- PdNi3 [I4/mmm]: r²SCAN magnetic moment per formula unit 2.71 μB
- BaNO2I [Pnma]: r2SCAN+rVV10 magnetic moment per formula unit 0.00 μB
- Cr2SiO4 [Fddd]: r2SCAN0 (remark: in its own antiferromagnetic order) magnetic moment 0.00 μB per formula unit
- ZnMgS2 [I-42d]: HSE06 magnetic moment per formula unit 0.00 μB
- Fe4Cr3LuO12 [C2/m]: PBE+U (remark: another spin order may be lower) M_tot 3.0 μB per formula unit
- In2Sm11Tl11Se24 [P-3m1]: r2SCAN+rVV10 (remark: 4f moments left out) total spin moment per formula unit 0.00 μB
- Rh2NiSr2 [P-3m1]: r²SCAN (remark: the magnetic order is undecided) magnetic moment per formula unit 0.00 μB
- CdFe4Mn2Ge [R-3m]: LDA (remark: doubtful; another spin order may be lower) magnetic moment per formula unit 4.12 μB
- AlVO4 [P-1]: r²SCAN total magnetic moment 0.00 μB per formula unit
- Pb2Fe2MnLu12 [I4/mmm]: PBE magnetic moment per formula unit 0.02 μB
- AlNiLa2O6 [P4/mmm]: PBEsol (remark: doubtful) magnetic moment 0.37 μB/formula unit
- gupeiite (Fe3Si): r²SCAN total spin moment 6.62 μB/formula unit
- ice XI (H2O): rev-vdW-DF2 total magnetic moment 0.00 μB per formula unit
- K2Mn(SO4)2·2H2O [P-1]: LAK (remark: in its own antiferromagnetic order) net moment 0.00 μB/formula unit
- cubic perovskite CaCsF3: HSE06 total spin moment 0.00 μB per formula unit
- VMgSrN3 [P21]: PBEsol magnetic moment per formula unit 0.00 μB
- Fe2CoCsCl8 [P-1]: r2SCAN+U+rVV10 net moment per formula unit 6.0 μB
- CeTlNa3O5 [C2/m]: r²SCAN total spin moment 0.00 μB per formula unit
- Ir7OsCoRe [P4/nmm]: r²SCAN magnetic moment 2.57 μB per formula unit
- Zr2Ge3 [Pmmn]: r²SCAN magnetic moment 0.00 μB/formula unit
- Si16OS31 [C2]: B3LYP net moment per formula unit 0.00 μB
- SmSF [P4/nmm]: r²SCAN (remark: other calculations of this phase find no net moment) total spin moment 5.00 μB/formula unit
- RbSi2O5H [C2/m]: r²SCAN M_tot 0.00 μB per formula unit
- Cs2K4TlP3 [P1]: r2SCAN+rVV10 magnetic moment 0.00 μB/formula unit
- InBaLiS3 [Imm2]: r2SCAN+rVV10 net moment m per formula unit 0.00 μ_B
- CuPd2La [I4/mmm]: r²SCAN magnetic moment per formula unit 0.00 μB
- Hf2N2S [P-3m1]: HSE06 total spin moment per formula unit 0.00 μB
- NiCo3Fe4 [Im-3m]: r²SCAN net moment per formula unit 18.23 μB
- NbKO2 [P63/mmc]: r2SCAN+rVV10 net moment m per formula unit 0.00 μ_B
- AlCd2AgSe2S2 [Cm]: r2SCAN+rVV10 magnetic moment per formula unit 0.00 μB
- NaHS [Imm2]: r²SCAN net moment 0.00 μB/formula unit
- WRuO5 [C2/c]: LDA net moment per formula unit 0.00 μB